Computed values

At the MACE-MPA-0 (machine-learned potential) level, Ni2GeSi [P21/m] shows a unit cell volume of 103.1 Å³, a number of atoms in the cell of 8 and a volume per atom of 12.89 Å³. According to HSE, Mg2Co2Si [P4/mbm] has a unit cell volume (10 atoms) of 138.0 Å³. According to WC, Hf3ZrC2N2 [P4mm] has a cell volume of 96.02 Å³ and a number of formula units Z of 1. According to PET-OMat-S (machine-learned potential), Zr3NbN [Pm-3m] has a volume of the unit cell of 91.27 Å³ and a number of formula units Z of 1. At the r2SCAN+rVV10 level, BaSr4O5 [I4/mmm] shows a unit cell volume of 357.2 Å³ and a number of formula units Z of 2. At the r²SCAN level, VCo2Ge [I4/mmm] shows a unit cell volume of 93.76 Å³ and a number of atoms in the cell of 8. At the GFN1-xTB (tight binding) level, SiGe [Cm] shows a unit cell volume of 554.0 Å³ and a number of formula units Z of 12. At the r²SCAN level, GeSi2 [P-3m1] shows a unit cell volume (12 atoms) of 251.2 Å³. According to r²SCAN, BaCuIn3 [Pm-3m] has a unit cell volume of 139.5 Å³, a number of atoms in the cell of 5 and a volume per atom of 27.91 Å³. According to HSE, Cd4Zn2Se2Te3S [P1] has a volume of the conventional unit cell (Z = 1) of 349.9 Å³. According to PET-OMat-S (machine-learned potential), Rb2UBr6 [Fm-3m] has a cell volume (36 atoms) of 1421 Å³. According to r²SCAN, Zr3NbO [P4/mbm] has a unit-cell volume of 179.4 Å³, a number of atoms in the cell of 10 and a volume per atom of 17.94 Å³.